Computed values

- BiMg<sub>2</sub>O<sub>2</sub>(PO<sub>4</sub>) (Cmcm, No. 63): r2SCAN electron band mass 0.91 m_0
- Ag<sub>3</sub>AsS<sub>4</sub> (Pmn2<sub>1</sub>, No. 31), pressurized to 0.5 GPa: PBEsol (remark: doubtful: the gap is so narrow that the bands may be inverted) electron band mass 0.08 m_0